Computed values

We ran r²SCAN on Y2LaCa (space group R-3m) and found that its cell volume V (hexagonal axes) is 435.0 Å³, its number of atoms in the cell is 12 and its volume per atom is 36.25 Å³.
When YLa3O6 (space group Pm) is calculated with r²SCAN, the cell volume V is 156.9 Å³ and the number of atoms in the cell is 10.
We ran r2SCAN+rVV10 on Al2Ti3N2 (space group R-3m) and found that its cell volume V (hexagonal axes, 21 atoms) is 264.8 Å³.
We ran LAK on Cr (space group Im-3m) and found that its cell volume V (2 atoms) is 23.46 Å³.
We ran PET-OMAD-S (machine-learned potential) on orthorhombic-I HfO2 (space group Pbca) and found that its cell volume V is 260.3 Å³ and its number of atoms in the cell is 24.
When CaGe2S3 (space group I4/mmm) is calculated with PBEsol, the cell volume V is 244.2 Å³ and the number of atoms in the cell is 12.
When MgY2Te4 (space group C2/m) is calculated with r2SCAN+rVV10, the cell volume V (Z = 2) is 447.9 Å³.
We ran PBEsol on In7NAs3Bi3 (space group R3m) and found that its cell volume V (hexagonal axes, 42 atoms) is 1263 Å³.